Calculated properties

GdLuCu2O2Te2 [P4mm] by DFT-r2SCAN → distance to the next valence band of its spin 0.00 eV
FeF3 [P6/mmm] by r²SCAN+U → distance to the next valence band of its spin 0.08 eV
LiAc2TcO6 [P21/c] by DFT-r2SCAN → distance to the next valence band of its spin 0.00 eV
CsEr6CI12 [#148] by r²SCAN+rVV10 → distance to the next valence band of its spin 0.00 eV
LiGdS2 [#141] by DFT-r2SCAN → distance to the next valence band of its spin 0.00 eV
Li3Cr3GeO8 [R-3m] by r²SCAN+U → distance to the next valence band of its spin 0.04 eV
CoGaV3Se8 [R3m] by DFT-r2SCAN → distance to the next valence band of its spin 0.00 eV
LiBaPuO3 [P21/m] by DFT-r2SCAN → distance to the next valence band of its spin 0.02 eV
CsTlRuO4 [#82] by r²SCAN+rVV10 → distance to the next valence band of its spin 0.12 eV
Mn2Fe3W(PO4)6 [#146] by r²SCAN+U → distance to the next valence band of its spin 0.38 eV, distance to the valence top of the other spin 0.86 eV
AgIrF5 [#15] by DFT-r2SCAN → distance to the next valence band of its spin 0.12 eV
K3PuCl6 [#148] by r²SCAN+rVV10 → distance to the next valence band of its spin 0.09 eV, distance to the valence top of the other spin 2.77 eV